DFT results

r2SCAN gives IrCo3Ni4Ge4 (P3m1) (remark: another spin order may be lower) a magnetic moment per formula unit of 4.20 μB.
r²SCAN+U predicts that triclinic TlMn(CO₃)₂ (P1̄, #2) has a magnetic moment per formula unit of 0.00 μB.
r²SCAN+rVV10 gives tr6-calcium digermanide a magnetic moment per formula unit of 0.00 μB.
r2SCAN gives NbCo2Ni (P4/mmm) a magnetic moment per formula unit of 0.9 μB.
r²SCAN+rVV10 predicts that hexagonal BeN₂ (beryllium dinitride) (P6₃/m, #176) has a magnetic moment per formula unit of 0.00 μB.
HSE06 gives orthorhombic SrCuScTe₃ (Cmcm, #63) a magnetic moment per formula unit of 0.00 μB.
r2SCAN predicts that orthorhombic NbMoB (Cmcm, #63) has a magnetic moment per formula unit of 0.00 μB.
HSE06 gives monoclinic CrMoAu₁₀ (C2/m, #12) (remark: another spin order may be lower) a magnetic moment per formula unit of 8.02 μB.
r2SCAN gives cubic Zr₃MoN₄ (Pm3̄m, #221) a magnetic moment per formula unit of 1.69 μB.
PBE predicts that hexagonal Lu₂(CN₂)₃ (lutetium carbodiimide) (P6/mmm, #191) has a magnetic moment per formula unit of 0.00 μB.
PBE+U predicts that monoclinic MoF₅ (molybdenum pentafluoride) (C2/m, #12) (remark: it relaxed far from the starting structure) has a magnetic moment per formula unit of 0.00 μB.
r2SCAN predicts that TlAlSe2 (I4/mcm) has a magnetic moment per formula unit of 0.00 μB.
PBE predicts that monoclinic Nb₂WVO₈ (C2/m, #12) (remark: not the ground state) has a magnetic moment per formula unit of 2.15 μB.
PBEsol+SOC gives monoclinic Co₂Pt₅Ni₃ (C2/m, #12) (remark: another spin order may be lower) a magnetic moment per formula unit of 7.47 μB.
r2SCAN predicts that tetragonal AlAsO₄ (aluminum arsenate) (I4̄, #82) has a magnetic moment per formula unit of 0.00 μB.
PBEsol+SOC gives tetragonal GdBi₂O₄Cl (P4/mmm, #123) (remark: other calculations of this phase find no net moment) a magnetic moment per formula unit of 7.0 μB.
HSE06 predicts that rhombohedral In₃VO₆ (R3̄, #148) has a magnetic moment per formula unit of 0.00 μB.
r2SCAN predicts that Na2Pd3Pb4 (R-3m) has a magnetic moment per formula unit of 0.00 μB.
WC gives cubic NbRuFe₄ (F4̄3m, #216) a magnetic moment per formula unit of 8.3 μB.
r²SCAN+rVV10 predicts that cadmium tin phosphide chalcopyrite has a magnetic moment per formula unit of 0.00 μB.
r2SCAN predicts that cubic AgSbO₃ (silver antimonate) (Pn3̄, #201) has a magnetic moment per formula unit of 0.00 μB.
PBEsol predicts that cubic CoGe (cobalt monogermanide) (Pm3̄m, #221) has a magnetic moment per formula unit of 0.69 μB.
r2SCAN gives H-type La2Si2O7 (P-1) a magnetic moment per formula unit of 0.00 μB.
r2SCAN gives rhombohedral CaPdCu₃Bi (R3m, #160) a magnetic moment per formula unit of 0.00 μB.
r2SCAN gives rhombohedral BeTiO₃ (beryllium titanate) (R3̄c, #167) a magnetic moment per formula unit of 0.00 μB.
PBE predicts that gamma-titanium aluminide (P4/mmm, #123) has a magnetic moment per formula unit of 0.00 μB.
r²SCAN+U gives rhombohedral Cs₂MnW₃O₁₂ (R3̄m, #166) a magnetic moment per formula unit of 3.00 μB.
r2SCAN predicts that cubic MgIr₃ (Pm3̄m, #221) has a magnetic moment per formula unit of 0.00 μB.
r2SCAN predicts that rhombohedral Si₂O(O₂)₃ (R3̄m, #166) has a magnetic moment per formula unit of 0.00 μB.
PBEsol predicts that beta-MnNi has a magnetic moment per formula unit of 4.29 μB.
r2SCAN predicts that orthorhombic Na₅NiO₃Se (Pmc2₁, #26) has a magnetic moment per formula unit of 0.00 μB.
r2SCAN predicts that orthorhombic VNi₃Se₄ (Imm2, #44) (remark: another spin order may be lower) has a magnetic moment per formula unit of 0.77 μB.